Calculated properties

| crystal | space group | method | remark | total spin moment per formula unit [μB] |
|---|---|---|---|---|
| orthorhombic CdSrBaTe₃ | Pnma | r2SCAN+rVV10 | - | 0.00 |
| Pr7O8Te2 | R-3m | r2SCAN+D4 | 4f moments left out | 0.00 |
| hexagonal SnAl₉V₃ | P6₃/mmc | GGA-PBE | - | 0.00 |
| rhombohedral AlCo₈Ta₃ | R3m | GGA-PBEsol | another spin order may be lower | 2.08 |